DFT results

According to DFT-r2SCAN, HfCoGa₅ (P4/mmm, No. 123) has a unit-cell volume of 109.7 Å³ and a number of formula units Z of 1.

At the DFT-PBE level, Li₄LaMg₄Al₄ (I4/mmm, No. 139) shows a unit-cell volume of 509.1 Å³ and a number of atoms in the cell of 26.

According to DFT (LDA), NaCdP (F-43m) has a unit-cell volume of 244.2 Å³ and a number of formula units Z of 4.

At the DFT-HSE06 level, TiS₃ (P2₁/m, No. 11) shows a unit-cell volume (Z = 2) of 160.2 Å³ and a volume per atom of 20.02 Å³.

At the r²SCAN+rVV10 level, LaCdSb₂ (P4/nmm, No. 129) shows a unit-cell volume (8 atoms) of 221.9 Å³.

According to r²SCAN+rVV10, NbSbF₁₀ (P1̄, No. 2) has a unit-cell volume (24 atoms) of 340.3 Å³.

According to rev-vdW-DF2, VOCl₂ (C2/m, No. 12) (remark: doubtful: it relaxed to a cell whose proportions differ from the given one's by over 8%) has a unit-cell volume (8 atoms) of 145.7 Å³.

According to DFT-r2SCAN, SrCaCo₂Si₂ (Pmma, No. 51) has a unit-cell volume of 254.8 Å³, a number of formula units Z of 2 and a volume per atom of 21.23 Å³.

At the vdW-DF3-opt2 level, tetradymite-type Sb2Te2Se (R-3m) shows a unit-cell volume (hexagonal axes) of 460.1 Å³ and a number of atoms in the cell of 15.

At the r²SCAN+rVV10 level, Li2SiTeO6 (P-31c) shows a unit-cell volume of 201.2 Å³ and a number of atoms in the cell of 20.

At the DFT (LDA) level, CsY₂F₇ (Cmmm, No. 65) shows a unit-cell volume of 330.1 Å³ and a number of atoms in the cell of 20.

According to SevenNet-0 (machine-learned potential), AuGaS₂ (R3̄m, No. 166) has a unit-cell volume (hexagonal axes, Z = 3) of 253.5 Å³.

According to r²SCAN+rVV10, Re₂O₅(SO₄)₂ (Pba2, No. 32) has a unit-cell volume of 471.2 Å³, a number of atoms in the cell of 34 and a volume per atom of 13.86 Å³.

According to DFT-r2SCAN, Cr₃Os₂Ag₂ (I4/mmm, No. 139) has a unit-cell volume of 209.6 Å³ and a number of atoms in the cell of 14.

According to PBEsol+D3, 2H-ZnS has a unit-cell volume of 74.90 Å³, a number of formula units Z of 2 and a volume per atom of 18.72 Å³.

According to r²SCAN+rVV10, K2TlBi (Pbcm) has a unit-cell volume of 600.5 Å³ and a number of atoms in the cell of 16.

According to r²SCAN+rVV10, CuPdBrCl₃ (Pbam, No. 55) has a unit-cell volume of 557.0 Å³, a number of formula units Z of 4 and a volume per atom of 23.21 Å³.

At the rVV10 level, Pt₂GeO₆ (C2/m, No. 12) shows a unit-cell volume (18 atoms) of 216.4 Å³ and a volume per atom of 12.02 Å³.

According to DFT-PBEsol, CaIrSn2 (Cmcm) has a unit-cell volume of 348.9 Å³ and a number of formula units Z of 4.

At the r²SCAN+rVV10 level, KY₂Bi₂₀Cu₁₂O₂₄Se₁₀ (P4mm, No. 99) shows a unit-cell volume (69 atoms) of 1243 Å³.

According to PET-MAD-S 1.6 (machine-learned potential), K₂WCl₆ (Fm3̄m, No. 225) has a unit-cell volume of 922.3 Å³ and a number of atoms in the cell of 36.

According to PET-OMAD-S (machine-learned potential), CuZn2Ga (Pmm2) has a unit-cell volume of 54.50 Å³ and a number of atoms in the cell of 4.

At the MACE-MPA-0 (machine-learned potential) level, InZnSiN₃ (Cc, No. 9) shows a unit-cell volume of 291.6 Å³ and a number of atoms in the cell of 24.

At the DFT-r2SCAN level, chalcopyrite ZnGeAs₂ shows a unit-cell volume of 360.8 Å³, a number of formula units Z of 4 and a volume per atom of 22.55 Å³.